First-principles data

compound & symmetry & system & theory & remark & result \\
\hline
ordered AuAlSe1.5Te0.5 & C2 & - & DFT-r2SCAN & - & electron effective mass 0.18 m_0 \\
Y3InN & Pm-3m & - & DFT-HSE06 & - & lowest zone-centre optic mode frequency (negative when imaginary) 114.9 1/cm \\
SrAg2Se2 & P-3m1 & - & DFT-PBEsol & without LO-TO splitting & maximum zone-center phonon frequency (no LO-TO splitting) 167 1/cm \\
Li5La5Si4N12 & P-4b2 & Li on La's site, site 2d at 0 0.5 0.5 & r²SCAN with HSE06 band edges & further charges may be stable & emission FWHM at room temperature for electron capture in charge state -1 0.52 eV \\
Sc2AgAl3 & Fmmm & - & DFT-r2SCAN & - & free-carrier plasma frequency 4.02 eV; RMS Fermi velocity 4.39 ×10⁵ m/s; ρ_0 × λ 14.7 ×10⁻¹⁶ Ω m²; lowest free-carrier plasma energy 3.76 eV; plasma frequency along the direction where it is highest 4.39 eV; ρλ along the most favorable axis 12.9 ×10⁻¹⁶ Ω m² \\
BaSrGaGeN & P21/m & at 600 K & r²SCAN+rVV10 & - & phonon thermal conductivity (κ_ph) 1.6 W m-1 K-1; monoisotopic lattice thermal conductivity 1.6 W m-1 K-1; polycrystalline lattice thermal conductivity (100 nm grain size) 1.3 W m-1 K-1; lattice thermal diffusivity (D_lat) 0.96 mm²/s; volumetric heat capacity at constant volume 1.64 MJ/(m³ K); heat-capacity-weighted anharmonic phonon linewidth as a percentage of frequency 4.7 \\
LaCu2Zn & P6_3/mmc & - & DFT-r2SCAN & - & interband ε_2 at 0.5 eV 66; interband ε_2 at 0.75 eV 59; interband ε_2 at 1 eV 23; interband ε_2 at 1.25 eV 14; interband ε_2 at 1.5 eV 23; interband ε_2 at 2 eV 12 \\
Au3Cu4 & Fmmm & - & DFT-r2SCAN & - & electronic density of states near the Fermi level (within about 0.4 eV) 0.270 states/eV per atom \\
La4CuO7 & C2/m & - & DFT-r2SCAN & - & max. phonon frequency 576 1/cm; highest zone-centre LO frequency 576 1/cm; ⟨ω_ph⟩ 267 1/cm; Θ_D from the first moment of the phonon DOS 512 K; largest gap in the vibrational density of states (VDOS) 0 1/cm; ZPVE 49.6 meV/atom \\
β-silicon nitride & P6_3/m & carbon–titanium defect pair (CN–TiSi) & PBE0 & - & donor level (+/0) above E_v 1.62 eV; acceptor level (0/−) above E_v 2.00 eV; double acceptor level (−/2−) above E_v 5.21 eV \\
Sr2PtO3 & Immm & - & DFT-r2SCAN & - & bulk/shear modulus ratio 1.77; v_l 5.12 km s⁻¹; shear-wave speed c_s 2.91 km s⁻¹; Debye sound velocity v_D 3.23 km s⁻¹; θ_D 388 K; κ_ph,min 0.99 W m-1 K-1 \\
BaPdZn2 & R-3m & - & PET-OMAD-S (machine-learned potential) & - & lowest zone-centre optic mode frequency (negative when imaginary) 58.92 1/cm \\
sillimanite-type lithium zinc fluorosulfate & - & - & DFT-r2SCAN & - & rms vibrational amplitude of F in the a direction at 298 K 0.086 angstrom; rms vibrational amplitude of F in the b direction at 298 K 0.108 angstrom; 298 K rms displacement ⟨u_c²⟩^(1/2) of fluorine atoms 0.109 angstrom \\
FrBeCl3 & C2/m & - & r²SCAN+rVV10 shifted to the HSE06 gap & - & real part of the refractive index at 589 nm with the electric field 45° off the a axis 1.68; 589 nm refractive index for polarization 44° off the c-axis 1.70; index of refraction for b-polarized light (589 nm) 1.70 \\
Sc4BS3 & Cmmm & - & optB88-vdW & - & calculated band gap 0.00 eV \\
Mn2Ru3Pt2Ni3 & P4/mmm & - & PET-OMat-S (machine-learned potential) & - & ΔH_f 0.04 eV/atom \\
C10H6Br6N2O2 & P-1 & - & evGW0@PBEsol & - & calculated band gap 4.03 eV \\
AuAg & I41/amd & started as I41/amd & BEEF-vdW & - & electronic density of states near the Fermi level (within about 0.2 eV) 0.267 states/eV per atom; average Fermi velocity 12.03 10⁵ m/s; VRH shear modulus G 24.63 GPa; Hill Young's modulus E_H 68.02 GPa; elastic modulus C11 114.5 GPa; elastic modulus C12 82.49 GPa \\
Y5Zn4In & P4/mmm & - & DFT-r2SCAN & - & stiffness matrix element C11 100 GPa; stiffness matrix element C12 45.4 GPa; stiffness matrix element C13 49.9 GPa; stiffness matrix element C33 96.2 GPa; stiffness matrix element C44 52.4 GPa; stiffness matrix element C66 50.9 GPa \\
VMoSb4 & Cm & - & DFT-r2SCAN & - & partial DOS of V 3d states at E_F per eV and V atom 0.50; partial DOS of Mo 4d states at E_F per eV and Mo atom 0.36; partial DOS of Sb 5s states at E_F per eV and Sb atom 0.011; partial DOS of Sb 5p states at E_F per eV and Sb atom 0.090 \\
Ba2HfF8 & Cm & - & DFT-HSE06 & - & calculated minimum direct band gap 8.76 eV; calculated electronic band gap E_g with SOC included 8.73 eV; calculated minimum direct band gap with spin-orbit coupling 8.73 eV \\
FeIr7 & Fm-3m & at 20 GPa & BEEF-vdW & not the ground state & mean atomic volume 13.6 Å³ per atom \\
CuGaTeSe & I2_12_12_1 & - & r²SCAN with spin–orbit coupling & The undoped crystal's own electrons and holes change the coefficient by 10 μV/K or more up to 10¹⁸ per cm³ at 600 K and up to 10¹⁹ at 900 K, and the second set's often at heavier doping and lower temperature too. Those values, of which some even have their sign reversed, hang on the gap, and on giving electrons and holes the same relaxation time. r2SCAN usually makes a gap too narrow. HSE06 gives these bands a gap of 1.09 eV & intrinsic a-axis conductivity per unit relaxation time (σ_a/τ) at room temperature 0.00012 ×10¹⁸ per Ω m s; intrinsic a-axis conductivity per unit relaxation time (σ_a/τ) at T = 600 K 0.033 ×10¹⁸ per Ω m s; intrinsic a-axis conductivity per unit relaxation time (σ_a/τ) at T = 900 K 0.27 ×10¹⁸ per Ω m s; ratio of b-axis electrical conductivity to relaxation time at room temperature without doping 0.00011 ×10¹⁸ per Ω m s; ratio of b-axis electrical conductivity to relaxation time at 600 K without doping 0.029 ×10¹⁸ per Ω m s; ratio of b-axis electrical conductivity to relaxation time at 900 K without doping 0.25 ×10¹⁸ per Ω m s \\
CuNbO3F & P-1 & - & DFT-r2SCAN & - & vibrational Helmholtz free energy at 50 K 65 meV/atom; vibrational Helmholtz free energy at 100 K 64 meV/atom; vibrational Helmholtz free energy at 200 K 54 meV/atom; vibrational Helmholtz free energy at 298 K 37 meV/atom; vibrational Helmholtz free energy at 600 K -52 meV/atom; vibrational Helmholtz free energy at 1000 K -226 meV/atom \\
a-O71.43Ta28.57 & - & tantalum-site molybdenum (MoTa) & DFT-HSE06 & this method failed its lab check; a learned potential made the glass & standard deviation of the thermodynamic transition level ε(+1/0) with respect to the VBM, over sites 0.35 eV; standard deviation of the thermodynamic transition level ε(0/-1) with respect to the VBM, over sites 0.34 eV; standard deviation of the thermodynamic transition level ε(-1/-2) with respect to the VBM, over sites 0.29 eV \\
RbKPdBr3Cl & Pm & - & DFT-r2SCAN & - & highest zone-center phonon frequency of the computed cell 292.8 1/cm; energy relative to the composition-weighted average of RbKPdBr4 and RbKPdCl4 in their Pmmm forms 0.750 meV/atom \\
FeCuO & P4/nmm & - & DFT-PBEsol & not the ground state; doubtful & lowest zone-centre optic mode frequency (negative when imaginary) 87.99 1/cm \\
Ca3In2Si3O12 & Ia-3d & interstitial H, in the growth that favours it most & r²SCAN with HSE06 band edges & - & defect formation energy of the +1 charge state for E_F at the valence band edge -1.68 eV; defect formation energy of the -1 charge state for E_F at the valence band edge 6.30 eV \\
Na2LiCoH6 & P-3m1 & - & MACE-MPA-0 (machine-learned potential) & - & lowest zone-centre optic mode frequency (negative when imaginary) 136.4 1/cm \\
VFe2Ni5 & Fmm2 & - & DFT-r2SCAN & - & free-carrier plasma frequency 3.37 eV; RMS Fermi velocity 2.52 ×10⁵ m/s; ρ_0 × λ 13.1 ×10⁻¹⁶ Ω m²; lowest free-carrier plasma energy 3.11 eV; plasma frequency along the direction where it is highest 3.53 eV; ρλ along the most favorable axis 11.7 ×10⁻¹⁶ Ω m² \\
hexagonal zinc metatitanate & - & hole carriers & HSE06 with spin–orbit coupling & - & absolute Seebeck coefficient S(T = 900 K) at doping level N = 1e+18 cm⁻³ 865 uV/K; absolute Seebeck coefficient S(T = 900 K) at doping level N = 1e+19 cm⁻³ 667 uV/K; absolute Seebeck coefficient S(T = 900 K) at doping level N = 1e+20 cm⁻³ 469 uV/K; absolute Seebeck coefficient S(T = 900 K) at doping level N = 1e+21 cm⁻³ 272 uV/K \\
Sc2CoSn2 & I4_1/amd & - & DFT-r2SCAN & - & volume dependence of the magnetic moment, ∂ln m/∂ln V 1.75; K 88.1 GPa \\